HfPtNi₂ (P4/mmm, No. 123) | PBEsol+DMFT | Sommerfeld coefficient: 3.632 mJ/(mol K²)
Ti₃GaC (Pm3̄m, No. 221) | PBEsol+DMFT | Sommerfeld coefficient: 8.550 mJ/(mol K²)
MnB₄ (Immm, No. 71), [001]–[100] shear strain: +4.5% | PBEsol+DMFT | Sommerfeld coefficient: 10.705 mJ/(mol K²)
IrCo₂RuSi₄ (Pmmm, No. 47) | PBEsol+DMFT | Sommerfeld coefficient: 11.688 mJ/(mol K²)
Ir₂NiAu₂ (R3̄m, No. 166) | PBEsol+DMFT | Sommerfeld coefficient: 14.975 mJ/(mol K²)
Y₅NiSe₄ (I4/m, No. 87), +2.4% (001) biaxial strain, out-of-plane dimension fixed | PBEsol+DMFT | Sommerfeld coefficient: 17.96 mJ/(mol K²)
TiTa₄Mn₅(110) slab (P4/mmm, No. 123), d_slab = 4.3 Å | PBEsol+DMFT | Sommerfeld coefficient: 82.68 mJ/(mol K²)
Cs₂VI₅Br (I4mm, No. 107) | PBEsol+DMFT | Sommerfeld coefficient: 98.55 mJ/(mol K²)
Nb₂MoGe₆ (C222, No. 21) | PBEsol+DMFT | Sommerfeld coefficient: 7.164 mJ/(mol K²)
YCoNi₃Sn₆ (Cm, No. 8), -3% biaxial strain parallel to (001) | PBEsol+DMFT | Sommerfeld coefficient: 17.41 mJ/(mol K²)
CrGe (P2₁3, No. 198), +1.5% biaxial strain parallel to (001) | PBEsol+DMFT | Sommerfeld coefficient: 22.88 mJ/(mol K²)
MoW₂Se₃Te₃ (P3m1, No. 156), under an applied pressure of 4 GPa | PBEsol+DMFT | Sommerfeld coefficient: 5.922 mJ/(mol K²)
Mo₄N₃ (I4/mmm, No. 139), lattice fixed to that of Ti₄N₃ | PBEsol+DMFT | Sommerfeld coefficient: 19.495 mJ/(mol K²)
PdNiIn₂ (Fm3̄m, No. 225) | PBEsol+DMFT | Sommerfeld coefficient: 4.268 mJ/(mol K²)
Ni₆Zn₂Ge (P6̄2m, No. 189) | PBEsol+DMFT | Sommerfeld coefficient: 22.860 mJ/(mol K²)
Y3CuSe6 (P-1) | PBEsol+DMFT | Sommerfeld coefficient: 2.36 mJ/(mol K²)
CrB-type NbB, uniaxial [100] strain of -2% | PBEsol+DMFT | Sommerfeld coefficient: 1.288 mJ/(mol K²) [measured: unstrained NbB (Cmcm): Sommerfeld coefficient 1.55 mJ/(mol K²)]
B2 RuAl (Pm3̄m, No. 221), [001]–[110] shear strain: +3% | PBEsol+DMFT | Sommerfeld coefficient: 4.664 mJ/(mol K²)
Ba₂SrRuO₆ (I4/m, No. 87), -1% biaxial strain parallel to (001) | PBEsol+DMFT (remark: not the ground state) | Sommerfeld coefficient: 68.78 mJ/(mol K²)
CoAg (R3̄m, No. 166) | PBEsol+DMFT | Sommerfeld coefficient: 91.86 mJ/(mol K²)
V₃W (P4/mmm, No. 123) | PBEsol+DMFT | Sommerfeld coefficient: 16.676 mJ/(mol K²)
MoW2Co (Ama2) | PBEsol+DMFT | Sommerfeld coefficient: 17.224 mJ/(mol K²)
RuAuO3 (Pmmm) | PBEsol+DMFT | Sommerfeld coefficient: 5.840 mJ/(mol K²)
NbVN₂ (P3m1, No. 156), lattice fixed to that of NbAlN₂ | PBEsol+DMFT | Sommerfeld coefficient: 9.676 mJ/(mol K²)
VMo₂(001) slab (C2/m, No. 12), d_slab = 8.7 Å | PBEsol+DMFT | Sommerfeld coefficient: 7.053 mJ/(mol K²)
NiZnGa (P4₂/mmc, No. 131) | PBEsol+DMFT | Sommerfeld coefficient: 2.652 mJ/(mol K²)
MgLaNi₂Si₂ (P3̄m1, No. 164) | PBEsol+DMFT | Sommerfeld coefficient: 9.984 mJ/(mol K²)
Mg₂RuIrZn₂ (Amm2, No. 38), SL with (m, n) = (1, 1) | PBEsol+DMFT | Sommerfeld coefficient: 17.022 mJ/(mol K²)
Ti₂TaZn (P4/mmm, No. 123) | PBEsol+DMFT | Sommerfeld coefficient: 15.096 mJ/(mol K²)
V₃WB₈ (P6/mmm, No. 191) | PBEsol+DMFT | Sommerfeld coefficient: 14.57 mJ/(mol K²)
ordered RhAl₀.₅In₀.₅ (P3̄m1, No. 164) | PBEsol+DMFT | Sommerfeld coefficient: 2.962 mJ/(mol K²)
TaCrFe₂Ir₁₂ (Pmm2, No. 25) | PBEsol+DMFT (remark: not the ground state) | Sommerfeld coefficient: 90.40 mJ/(mol K²)